With DD-r2SCANH with spin-orbit coupling, we obtain for AgAlGe2As4 (No. 82) a DD-r2SCANH minimum direct gap minus fundamental gap of 0.00 eV.
With DD-r2SCANH with spin-orbit coupling, we obtain for TiTeO5 (P21/c) a DD-r2SCANH minimum direct gap minus fundamental gap of 0.15 eV.
Calculations on GeB4O8 (No. 5) with DD-r2SCANH with spin-orbit coupling yield a DD-r2SCANH minimum direct gap minus fundamental gap of 0.00 eV.
With DD-r2SCANH with spin-orbit coupling, we obtain for InGa2N3 (No. 36) a DD-r2SCANH minimum direct gap minus fundamental gap of 0.00 eV.
Calculations on Ga4O2(BO4)(BO3) (No. 31) with DD-r2SCANH with spin-orbit coupling yield a DD-r2SCANH minimum direct gap minus fundamental gap of 0.05 eV.
With DD-r2SCANH with spin-orbit coupling, we obtain for cristobalite-like GeSe2 (No. 122) a DD-r2SCANH minimum direct gap minus fundamental gap of 0.36 eV.
Calculations on tetragonal Pb3O4 with DD-r2SCANH with spin-orbit coupling yield a DD-r2SCANH minimum direct gap minus fundamental gap of 0.05 eV.
With DD-r2SCANH with spin-orbit coupling, we obtain for Ba2CuScO4 (P4/mmm) a DD-r2SCANH minimum direct gap minus fundamental gap of 0.13 eV.